CaY2HfP4 in P2/m
functional: DFT-PBEsol
unit cell volume (8 atoms): 167.1 Å³

tetragonal InTe
functional: DFT-PBEsol
volume of the conventional unit cell (Z = 8): 488.7 Å³
volume per atom: 30.55 Å³

HfCo2 in Fd-3m
functional: vdW-DF2
unit cell volume (Z = 8): 342.3 Å³

GeF2O3S2 in P3121
functional: r2SCAN+D3(BJ)
volume of the unit cell (Z = 3): 422.3 Å³
volume per atom: 17.59 Å³